- Cr₂Pd₉Pt [P4/mmm]: r2SCAN volume of the conventional unit cell (12 atoms) 177.5 Å³, volume per atom 14.79 Å³
- Nb6V2W [P-1]: r2SCAN volume of the conventional unit cell (9 atoms) 152.2 Å³
- BaZnSi [P6̄m2]: PBEsol volume of the conventional unit cell 76.98 Å³, number of formula units Z 1
- BaSrNdSbO₆ [F4̄3m]: r2SCAN volume of the conventional unit cell (Z = 4) 625.2 Å³, volume per atom 15.63 Å³
- wurtzite beryllium selenide [P6₃mc]: rev-vdW-DF2 volume of the conventional unit cell 68.92 Å³, number of formula units Z 2
- TaNbC [P3m1]: PBEsol volume of the conventional unit cell (Z = 1) 41.15 Å³
- Ba₂Sr₂Ca₁₅ [R3̄m]: r2SCAN volume of the conventional unit cell (hexagonal axes) 2838 Å³, number of atoms in the cell 57, volume per atom 49.79 Å³
- SrY₂Si₃O₁₀ [P1̄]: r2SCAN volume of the conventional unit cell (32 atoms) 411.8 Å³